According to LDA, trigonal Al2SeS (P-3m1, #164) has a volume of the conventional unit cell of 178.9 Å³ and a number of formula units Z of 2.
According to LDA, LaIn3 (Pm-3m) has a volume of the conventional unit cell of 100.9 Å³ and a number of atoms in the cell of 4.
At the PET-OMat-S (machine-learned potential) level, monoclinic Ge2Sb2SeTe4 (Cm, #8) shows a volume of the conventional unit cell of 569.0 Å³, a number of formula units Z of 2 and a volume per atom of 31.61 Å³.
According to r2SCAN, monoclinic Ag2UO2(SeO3)2 (P2_1/c, #14) has a volume of the conventional unit cell of 818.0 Å³ and a number of formula units Z of 4.